First-principles data

Q: What does DFT-r2SCAN give for C5 Hf4 N4 Ta5 (I4/mmm)?
A: The magnetic moment per formula unit is 0.00 μB.

Task: estimate the DFT-HSE06 result for Pt1 S1 Si1 (P2$_{1}$3).
Answer: magnetic moment per formula unit 0.00 μB

Task: estimate the DFT-r2SCAN result for Ca1 K4 Np3 O12 (Im$\bar{3}$m).
Answer: magnetic moment per formula unit 0.00 μB

Task: estimate the HSE06+D3 result for As4 Hg1 Sn2 Zn1 (I$\bar{4}$).
Answer: magnetic moment per formula unit 0.00 μB

Task: estimate the DFT-HSE06 result for B1 Ge1 Li1 O3 (P6$_{3}$).
Answer: magnetic moment per formula unit 0.00 μB

Q: What does DFT-r2SCAN give for CoFe3Ni8 (Fmmm) (remark: another spin order may be lower)?
A: The magnetic moment per formula unit is 16.35 μB.

Task: estimate the r2SCAN+SOC result for InMnRh2 (P4/mmm).
Answer: magnetic moment per formula unit 4.66 μB

Task: estimate the DFT-r2SCAN result for Fe4 Rh5 (P4/mmm).
Answer: magnetic moment per formula unit 18.60 μB

Q: What does r2SCAN+U give for CuO (Pbcm)?
A: The magnetic moment per formula unit is 0.00 μB.

Task: estimate the r2SCAN+U result for BaV4O10 (P-1) (remark: the magnetic order is undecided).
Answer: magnetic moment per formula unit 2.00 μB

Task: estimate the DFT-r2SCAN result for Co2 La1 Si2 (P4/nmm).
Answer: magnetic moment per formula unit 0.00 μB

Q: What does PBEsol+SOC give for Au3 Mg1 Ti2 (P4/mmm) (remark: doubtful; another spin order may be lower)?
A: The magnetic moment per formula unit is 1.54 μB.

Task: estimate the DFT-r2SCAN result for Ni12 P7 U2 (P$\bar{6}$) (remark: the magnetic order is undecided).
Answer: magnetic moment per formula unit 0.33 μB

Task: estimate the DFT (LDA) result for Ti2Ag3 (P4/nmm).
Answer: magnetic moment per formula unit 0.45 μB

Task: estimate the DFT-PBE result for Co2 Cu1 O4 (Fd$\bar{3}$m).
Answer: magnetic moment per formula unit 0.99 μB

Q: What does DFT-PBE give for SrAlSi (P-6m2)?
A: The magnetic moment per formula unit is 0.00 μB.

Task: estimate the DFT-r2SCAN result for Li2HgI4 (Pm).
Answer: magnetic moment per formula unit 0.00 μB

Q: What does rev-vdW-DF2 give for Mn2GeI6 (P-31m) (remark: other calculations of this phase find no net moment)?
A: The magnetic moment per formula unit is 10.00 μB.

Q: What does DFT-r2SCAN give for Ru3 Y5 (I4/mcm)?
A: The magnetic moment per formula unit is 0.00 μB.

Task: estimate the DFT-PBE result for Ti2W3SiC4 (P-6m2).
Answer: magnetic moment per formula unit 0.00 μB

Task: estimate the WC result for Ga1 Mn1 Ni2 (Fm$\bar{3}$m).
Answer: magnetic moment per formula unit 4.09 μB

Q: What does r2SCAN-L give for Cr2 Pd5 Pt1 (I4/mmm) (remark: not the ground state)?
A: The magnetic moment per formula unit is 5.74 μB.

Task: estimate the DFT-r2SCAN result for Cu2 Na1 S2 (P$\bar{3}$m1).
Answer: magnetic moment per formula unit 0.00 μB

Q: What does r2SCAN+U give for Fe1 Ga1 La2 O6 (P2$_{1}$/c)?
A: The magnetic moment per formula unit is 0.00 μB.